First-principles data

At the PBE+U level, BaV4O8 (space group C2/m) shows a volume of the unit cell (Z = 2) of 397.5 Å³.
According to r²SCAN, Zn2SbBr2 (space group P21) has a conventional cell volume (Z = 4) of 550.4 Å³.
According to SevenNet-0+D3(BJ) (machine-learned potential), rhombohedral AlGaO₃ (space group No. 146) has a unit cell volume (hexagonal axes, 60 atoms) of 553.2 Å³ and a volume per atom of 9.220 Å³.
According to PET-OMAD-S (machine-learned potential), Na3Li (space group Fm-3m) has a cell volume of 514.4 Å³, a number of atoms in the cell of 16 and a volume per atom of 32.15 Å³.
According to LDA, rhombohedral BrCuO₂Sr₂ (space group No. 166) has a cell volume V (hexagonal axes) of 375.1 Å³ and a number of atoms in the cell of 18.
According to rVV10, SnReS3Se (space group P3m1) has a volume of the unit cell of 132.4 Å³, a number of formula units Z of 1 and a volume per atom of 22.07 Å³.
At the HSE level, trigonal C₆Ge₃HfTa₂ (space group No. 156) shows a cell volume V of 160.4 Å³, a number of formula units Z of 1 and a volume per atom of 13.37 Å³.
According to r2SCAN+U, Sr2FeO2(CO3) (space group Amm2) has a unit cell volume of 246.2 Å³, a number of formula units Z of 2 and a volume per atom of 13.68 Å³.
At the BLYP level, monoclinic Cu₃In₃Ni₄ (space group No. 10) shows a volume of the conventional unit cell (Z = 1) of 162.3 Å³ and a volume per atom of 16.23 Å³.
According to GGA-PBE, monoclinic HgS₄Se₂Zn₅ (space group No. 8) has a conventional cell volume of 534.1 Å³, a number of atoms in the cell of 24 and a volume per atom of 22.25 Å³.
According to r²SCAN, cubic zirconium (space group No. 225) has a unit cell volume of 93.30 Å³, a number of atoms in the cell of 4 and a volume per atom of 23.32 Å³.
At the HSE level, orthorhombic CuNbPt₂ (space group No. 47) shows a cell volume V (Z = 1) of 59.27 Å³.
At the LAK level, hexagonal CsKNaP (space group No. 187) shows a cell volume V (8 atoms) of 278.4 Å³ and a volume per atom of 34.80 Å³.
According to CHGNet 0.3.0 (machine-learned potential), tetragonal bismuth oxyselenide (space group No. 139) has a cell volume V of 192.3 Å³ and a number of formula units Z of 2.
According to r²SCAN, AlB2P2As (space group I-4m2) has a volume of the conventional unit cell (12 atoms) of 181.2 Å³.
At the HSE06+D3 level, rhombohedral AsIn₃Se₃ (space group No. 160) shows a unit-cell volume (hexagonal axes, 21 atoms) of 568.1 Å³.
At the r2SCAN+rVV10 level, orthorhombic CdO₃Zn₂ (space group No. 36) shows a unit-cell volume (24 atoms) of 311.3 Å³.
According to r²SCAN, orthorhombic As₂In₃N (space group No. 44) has a volume of the conventional unit cell of 281.1 Å³ and a number of formula units Z of 2.
At the HSE level, tetragonal Co₂SbSiY (space group No. 107) (remark: doubtful) shows a unit cell volume of 176.6 Å³ and a number of atoms in the cell of 10.
At the LDA level, monoclinic ordered Mg₀.₄Cd₀.₂Hg₀.₂Zn₀.₂Te (space group No. 8) shows a conventional cell volume of 641.7 Å³ and a number of atoms in the cell of 20.
At the GGA-PBEsol level, TlInF3 (space group C2/m) shows a unit cell volume (Z = 4) of 370.9 Å³ and a volume per atom of 18.54 Å³.
According to r²SCAN, tetragonal AlTc (space group No. 123) has a conventional cell volume (Z = 1) of 28.02 Å³.
According to r²SCAN, tetragonal F₆Li₂Ru (space group No. 136) has a volume of the conventional unit cell (18 atoms) of 193.3 Å³ and a volume per atom of 10.74 Å³.
At the r2SCAN+rVV10 level, cubic Br₆Cs₂LiTm (space group No. 225) shows a cell volume of 1293 Å³, a number of formula units Z of 4 and a volume per atom of 32.32 Å³.
At the LAK level, wakefieldite-(Nd) (neodymium orthovanadate) shows a cell volume of 355.2 Å³ and a number of formula units Z of 4.
At the PET-OMat-S (machine-learned potential) level, PbZrO2Se (space group P4/mmm) shows a cell volume of 96.67 Å³, a number of atoms in the cell of 5 and a volume per atom of 19.33 Å³.
According to MACE-MPA-0 (machine-learned potential), rhombohedral Al₃As₄In₄P₃ (space group No. 160) has a volume of the conventional unit cell (hexagonal axes) of 1073 Å³ and a number of formula units Z of 3.
According to PET-OMAD-S (machine-learned potential), hcp aluminium (space group No. 194) has a volume of the unit cell (2 atoms) of 32.57 Å³ and a volume per atom of 16.29 Å³.
According to vdW-DF3-opt2, tetragonal B₂NP (space group No. 115) has a cell volume of 69.10 Å³ and a number of formula units Z of 2.
At the GGA-PBEsol level, orthorhombic Na₂PbSb₂ (space group No. 72) shows a unit cell volume (20 atoms) of 648.7 Å³.
At the r²SCAN level, trigonal LaO₆SbTi (space group No. 149) shows a volume of the conventional unit cell (9 atoms) of 122.7 Å³ and a volume per atom of 13.63 Å³.
At the HSE level, trigonal MgPb₃Sn₂Te₆ (space group No. 156) shows a unit cell volume (12 atoms) of 388.0 Å³.